First-principles data

hexagonal WNbS3Te (P-6m2) by PBE+D3(BJ) => unit cell volume 231.2 Å³, number of formula units Z 2, volume per atom 19.27 Å³
orthorhombic La3IrIn2 (Cmmm) by r²SCAN => unit cell volume 368.9 Å³, number of formula units Z 2
cubic Ca4Sb3 (I-43d) by r²SCAN+rVV10 => unit cell volume (Z = 4) 837.8 Å³
triclinic Cs2Co3FeTe4 (P1) by r²SCAN => unit cell volume (10 atoms) 286.4 Å³
CuMoF6 (R-3) by CHGNet 0.3.0 (machine-learned potential) => unit cell volume (hexagonal axes) 329.7 Å³, number of atoms in the cell 24
orthorhombic In3AlSbAs3 (Pmm2) by GGA-PBE => unit cell volume 237.4 Å³, number of atoms in the cell 8, volume per atom 29.67 Å³
trigonal Ti2AsTe2 (P-3m1) by r²SCAN+rVV10 => unit cell volume 116.5 Å³, number of atoms in the cell 5, volume per atom 23.31 Å³
tetragonal V4S9Br4 (P4/nmm) by r²SCAN+rVV10 => unit cell volume 837.1 Å³, number of formula units Z 2, volume per atom 24.62 Å³
orthorhombic BaMg3O4 (Cmmm) by PET-OMAD-S (machine-learned potential) => unit cell volume 198.1 Å³, number of atoms in the cell 16
tetragonal TcIn14Al16SnSb32 (P-42m) by r²SCAN+rVV10 => unit cell volume (Z = 1) 2029 Å³
tetragonal V3Pd2Pt (P4/mmm) by MACE-MPA-0 (machine-learned potential) => unit cell volume (Z = 1) 85.39 Å³, volume per atom 14.23 Å³
tetragonal BaTe3 (P-421m) by SCAN => unit cell volume 286.0 Å³, number of atoms in the cell 8
tetragonal NbCo2Al5 (I4/mmm) by GGA-PBEsol => unit cell volume 216.0 Å³, number of formula units Z 2, volume per atom 13.50 Å³
tetragonal Tl2CdSnSe4 (I-42m) by PBE+D3 => unit cell volume (16 atoms) 441.9 Å³, volume per atom 27.62 Å³
rhombohedral Rb2KPu3O12 (R-3m) by r²SCAN+U => unit cell volume (hexagonal axes, Z = 3) 945.0 Å³, volume per atom 17.50 Å³
orthorhombic Gd2ZnBi2 (Ibam) by PBE+U => unit cell volume 582.2 Å³, number of formula units Z 4